First-principles data

trigonal Ti3O(10-11)/cubic CsBr(110), lattice match 2 by r2SCAN+rVV10 with HSE06 band edges (remark: this method failed a lab check: a barrier's change between two metals on one substrate) -> φ_Bn 0.794 eV, φ_Bp 4.77 eV
CsSmTiS4 in P2_1/m, no. 11 by r2SCAN+rVV10 -> magnitude of the Ti quadrupole coupling constant 18.8 MHz, highest NQR transition frequency for Ti 3.88 MHz
CdGe2As2 in R-3m, no. 166 by r2SCAN+rVV10+SOC -> V/N 20.7 A^3/atom
CdAs2 in P4_32_12, no. 96 by r²SCAN -> lowest optical-branch frequency at the BZ center (negative for an imaginary mode) 28.30 1/cm
Sc6CuSb2 in P-62m, no. 189 by r²SCAN -> V/N 22.4 A^3/atom
BaCuPo2O7 in Ama2, no. 40 by HSE -> largest sphere-integrated Cu moment magnitude 0.73 μ_B
BiMgVO5 in P2_1/c, no. 14, p-type transport by HSE06+SOC -> S (900 K, doping 1e+18 cm⁻³) 820 uV/K, S (900 K, doping 1e+19 cm⁻³) 622 uV/K, S (900 K, doping 1e+20 cm⁻³) 423 uV/K, S (900 K, doping 1e+21 cm⁻³) 221 uV/K
La2W3O12 in C2/c, no. 15 by r²SCAN -> V_zz(La) -5.48 ×10²¹ V/m², La quadrupolar asymmetry parameter η_Q 0.17, magnitude of the La quadrupole coupling constant 27.3 MHz, highest NQR transition frequency for La 5.83 MHz
CsAl(NH2)4 in P4/n, no. 85 by r2SCAN+rVV10 -> rms vibrational amplitude of cesium in the c direction at 298 K 0.177 angstrom, rms displacement of Cs perpendicular to c at 298 K 0.148 angstrom, rms vibrational amplitude of aluminum in the c direction at 298 K 0.126 angstrom, rms displacement of Al perpendicular to c at 298 K 0.121 angstrom, rms vibrational amplitude of nitrogen in the c direction at 298 K 0.153 angstrom, rms displacement of N perpendicular to c at 298 K 0.172 angstrom
CaH4C4O6 in C222_1, no. 20 by r²SCAN (remark: signs depend on the cell's orientation) -> electronic contribution to the Pockels coefficient r41 0.40 pm/V, electronic contribution to the Pockels coefficient r63 0.33 pm/V, electronic contribution to the Pockels coefficient r52 0.39 pm/V
Au5Zn4Si in P4/mmm by GGA-PBEsol -> formation energy from the elements -0.13 eV atom⁻¹
Rb2CsNbO4 in I-42m, no. 121 by sX-LDA -> V/N 23.3 A^3/atom
Nb3SeIBr3Cl3 in P3m1, no. 156 by r2SCAN+rVV10 -> V_zz(Nb) -9.82 ×10²¹ V/m², Nb quadrupolar asymmetry parameter η_Q 0.08, magnitude of the Nb quadrupole coupling constant 76.0 MHz, highest NQR transition frequency for Nb 12.7 MHz, V_zz(Se) -2.46 ×10²¹ V/m², Se quadrupolar asymmetry parameter η_Q 0.00
Hf3TaCN3 in Pmmm, no. 47 by MACE-MPA-0 (machine-learned potential) -> formation energy from the elements -1.44 eV atom⁻¹
GdCrIrO6 in P-31c, no. 163 by r2SCAN+U -> magnitude of the Gd spin magnetic moment with spin-orbit coupling 6.82 μ_B, magnitude of the Cr spin magnetic moment with spin-orbit coupling 2.22 μ_B, magnitude of the Ir spin magnetic moment with spin-orbit coupling 0.95 μ_B, magnitude of the O spin magnetic moment with spin-orbit coupling 0.18 μ_B, total spin moment (SOC included) 7.13 μB per formula unit
(111)-oriented LaSe2 surface in P4/nmm, no. 129, La-terminated, with Se beneath by r2SCAN+rVV10 -> change in distance of the outermost La atoms from the slab midplane on relaxation -0.20 angstrom